Computed values

PdRhF6 (P21/c) | HSE06 | largest unsigned sphere-projected magnetic moment among palladium sites: 0.65 μB
VIBr (#11) | HSE06 | largest unsigned sphere-projected magnetic moment among vanadium sites: 2.60 μB